First-principles data

DFT-r2SCAN run on TaCoRuGa (space group F-43m) finished: ε_2^inter(0.5 eV) = 30, ε_2^inter(0.75 eV) = 20, ε_2^inter(1 eV) = 11, ε_2^inter(1.25 eV) = 12, ε_2^inter(1.5 eV) = 18, ε_2^inter(2 eV) = 16
DFT-r2SCAN run on Sc2PtAu (space group Fm-3m) finished: ε_2^inter(3 eV) = 4.3, ε_2^inter(5 eV) = 14
DFT-r2SCAN run on Mg2Pt4Cu3 (space group C2/m) finished: ε_2^inter(3 eV) = 10, ε_2^inter(5 eV) = 5.4
DFT-r2SCAN run on Lu3NiGa5 (space group P-62m) finished: ε_2^inter(0.5 eV) = 33, ε_2^inter(0.75 eV) = 29, ε_2^inter(1 eV) = 26, ε_2^inter(1.25 eV) = 22, ε_2^inter(1.5 eV) = 25, ε_2^inter(2 eV) = 26
DFT-r2SCAN run on Mg2NiSn (space group P63/mmc) finished: ε_2^inter(0.5 eV) = 13, ε_2^inter(0.75 eV) = 7.7, ε_2^inter(1 eV) = 11, ε_2^inter(1.25 eV) = 23, ε_2^inter(1.5 eV) = 26, ε_2^inter(2 eV) = 25
DFT-r2SCAN run on BaCa2Ag4 (space group Immm) finished: ε_2^inter(0.5 eV) = 71, ε_2^inter(0.75 eV) = 38, ε_2^inter(1 eV) = 27, ε_2^inter(1.25 eV) = 29, ε_2^inter(1.5 eV) = 18, ε_2^inter(2 eV) = 8.0
DFT-r2SCAN run on LaNi2Al (space group Pmma) finished: ε_2^inter(3 eV) = 13, ε_2^inter(5 eV) = 6.7
DFT-r2SCAN run on Sc6CuAu5 (space group Cmmm) finished: ε_2^inter(3 eV) = 7.6, ε_2^inter(5 eV) = 8.1
DFT-r2SCAN run on FeSn2 (space group Fm-3m) finished: ε_2^inter(3 eV) = 23, ε_2^inter(5 eV) = 5.4
DFT-r2SCAN run on CaP5 (space group P21/m) finished: ε_2^inter(0.5 eV) = 0.56, ε_2^inter(0.75 eV) = 2.1, ε_2^inter(1 eV) = 5.8, ε_2^inter(1.25 eV) = 5.2, ε_2^inter(1.5 eV) = 3.9, ε_2^inter(2 eV) = 6.5
DFT-r2SCAN run on NiCu3 (space group Cmmm) finished: ε_2^inter(3 eV) = 7.9, ε_2^inter(5 eV) = 5.8
DFT-r2SCAN run on MgZr4Ir5 (space group P4/mmm) finished: ε_2^inter(0.5 eV) = 50, ε_2^inter(0.75 eV) = 35, ε_2^inter(1 eV) = 34, ε_2^inter(1.25 eV) = 25, ε_2^inter(1.5 eV) = 23, ε_2^inter(2 eV) = 13
r2SCAN+rVV10 run on LiTi3S6 (space group P-3m1) finished: ε_2^inter(0.5 eV) = 2.4, ε_2^inter(0.75 eV) = 2.5, ε_2^inter(1 eV) = 3.0, ε_2^inter(1.25 eV) = 8.8, ε_2^inter(1.5 eV) = 8.8, ε_2^inter(2 eV) = 15
DFT-r2SCAN run on Sc2Hf3TiN6 (space group C2/m) finished: ε_2^inter(3 eV) = 2.0, ε_2^inter(5 eV) = 5.4
DFT-r2SCAN run on NbGa3 (space group I4/mmm) finished: ε_2^inter(0.5 eV) = 5.7, ε_2^inter(0.75 eV) = 9.9, ε_2^inter(1 eV) = 11, ε_2^inter(1.25 eV) = 12, ε_2^inter(1.5 eV) = 15, ε_2^inter(2 eV) = 24
DFT-r2SCAN run on Ca2Pt3CuAl4 (space group P-4m2) finished: ε_2^inter(0.5 eV) = 103, ε_2^inter(0.75 eV) = 70, ε_2^inter(1 eV) = 46, ε_2^inter(1.25 eV) = 32, ε_2^inter(1.5 eV) = 21, ε_2^inter(2 eV) = 11
DFT-r2SCAN run on Y2Ni3PdGe4 (space group P-4m2) finished: ε_2^inter(3 eV) = 10, ε_2^inter(5 eV) = 9.1
DFT-r2SCAN run on V4W5Cr (space group P4/mmm) finished: ε_2^inter(0.5 eV) = 46, ε_2^inter(0.75 eV) = 29, ε_2^inter(1 eV) = 33, ε_2^inter(1.25 eV) = 33, ε_2^inter(1.5 eV) = 28, ε_2^inter(2 eV) = 26
DFT-r2SCAN run on Nb6RuIr5 (space group C2/m) finished: ε_2^inter(0.5 eV) = 54, ε_2^inter(0.75 eV) = 28, ε_2^inter(1 eV) = 15, ε_2^inter(1.25 eV) = 8.2, ε_2^inter(1.5 eV) = 7.9, ε_2^inter(2 eV) = 28
DFT-r2SCAN run on Chevrel-phase PrMo6Se8 finished: ε_2^inter(3 eV) = 13, ε_2^inter(5 eV) = 13
DFT-r2SCAN run on GdIrCu (space group Imma) finished: ε_2^inter(3 eV) = 15, ε_2^inter(5 eV) = 8.1
DFT-r2SCAN run on ordered Sr0.875Ca0.125 (space group Fm-3m) finished: ε_2^inter(0.5 eV) = 43, ε_2^inter(0.75 eV) = 32, ε_2^inter(1 eV) = 21, ε_2^inter(1.25 eV) = 17, ε_2^inter(1.5 eV) = 12, ε_2^inter(2 eV) = 5.1
DFT-r2SCAN run on NbSnSb (space group Fmmm) finished: ε_2^inter(0.5 eV) = 30, ε_2^inter(0.75 eV) = 37, ε_2^inter(1 eV) = 23, ε_2^inter(1.25 eV) = 22, ε_2^inter(1.5 eV) = 21, ε_2^inter(2 eV) = 23
DFT-r2SCAN run on AuZnGe (space group F-43m) finished: ε_2^inter(0.5 eV) = 41, ε_2^inter(0.75 eV) = 20, ε_2^inter(1 eV) = 13, ε_2^inter(1.25 eV) = 13, ε_2^inter(1.5 eV) = 15, ε_2^inter(2 eV) = 14